Computed values

When K₃TeF (Pm3̄m, no. 221) is calculated with r2SCAN+rVV10, the m*_DOS (electrons) is 0.30 m0, the effective conduction band density of states (300 K) is 4e+18 per cm³, the splitting between the lowest and second-lowest conduction bands is 0.57 eV, the hole effective mass mp* is 1.3 m0, the hole DOS mass mdh is 3.5 m0 and the Nv at 300 K is 1.6e+20 per cm³.
We ran DD-r2SCANH on Ga4AlP5 (I-4m2) (at 3 GPa) and found that its calculated Eg^dir is 2.291 eV and its median energy of optical excitations is 5.596 eV.
We ran r2SCAN+rVV10 on Bi₂CuScSe₅ (Cmc2₁, no. 36) and found that its Sc quadrupolar coupling magnitude is 4.20 MHz and its highest Sc NQR frequency is 0.877 MHz.
We ran HSE06 on the NaBr·2H₂O(010) surface (P2₁/c, no. 14) (H termination above O, from the bulk band edges) and found that its E_vac − E_CBM is 1.56 eV.
We ran r²SCAN on 1T-Ta2CS2 (P-3m1) and found that its spectral width of the transparent region above the lowest plasmon frequency is 0.00 eV, its width of the photon-energy interval showing hyperbolic behaviour is 1.12 eV, its CIE 1976 a,b chroma is 8, its lightness L* is 60, its red–green coordinate a* is -1 and its b* component in CIE L*a*b* color space is -8.
When HfCuSi₂ (P4/nmm, no. 129) is calculated with r²SCAN, the theoretical density is 8.22 g/cm³, the decomposition energy ΔEd (compound minus competing phases) is 8 meV per atom, the E_coh is 5.37 eV atom⁻¹ and the electronic DOS g(EF) is 0.34 per eV per atom.
When BaCoAgP (P4/nmm) is calculated with r²SCAN, the per-atom electron population of the occupied P(3p) states is 4.1 and the normalized first moment of the occupied P 3p projected density of states about EF is -4.17 eV.
When CaAg₆Ge₂ (P4/mmm, no. 123) is calculated with r2SCAN+rVV10, the ωp (E ∥ a) is 5.39 eV, the b-axis plasma frequency is 5.39 eV, the plasma frequency for light polarized along c is 5.81 eV and the plasma frequency maximized over polarization directions is 5.81 eV.
We ran r²SCAN on ζ-vanadium pentoxide (at 300 K) and found that its phonon frequency at 50% of cumulative κ_lat (grain size 100 nm) is 87 cm⁻¹ and its phonon frequency at 90% of cumulative κ_lat (grain size 100 nm) is 376 cm⁻¹.
We ran r²SCAN on Sr₂Rh₄ZnAs₃ (P4̄m2, no. 115) and found that its interband contribution to ε2 at 3 eV is 8.4 and its interband contribution to ε2 at 5 eV is 5.2.
We ran r²SCAN on Ni₃IrGe₄ (Pm, no. 6) and found that its DOS(EF) (with SOC) is 0.28 per eV per atom.
When the TiTaB₂(112̄) surface (P2₁/m, no. 11) is calculated with r²SCAN, the WF is 3.96 eV.
We ran r2SCAN+D3(BJ)-ATM on CdHgZn₂Te₄ (Cm, no. 8) and found that its CBM effective mass is 0.08 m0.
We ran r²SCAN on Ca_Zr–Ga_Zr in monoclinic zirconia (remark: the host may rearrange around Ca_Zr–Ga_Zr(+1); a lower state of Ca_Zr–Ga_Zr(+1) may be missing; the host may rearrange around Ca_Zr–Ga_Zr(0); a level of Ca_Zr–Ga_Zr may be missing) and found that its (+1/0) level relative to the valence band maximum is -1.24 eV.
We ran r²SCAN on a neutral Ni vacancy in half-Heusler ZrNiGe (F-43m) and found that its total magnetic moment difference (cell with one vacancy minus perfect cell) is 0.00 Bohr magnetons.
We ran SOGGA on CeNi₃B₂ (P6/mmm, no. 191) and found that its mean atomic volume is 11.0 A^3/atom.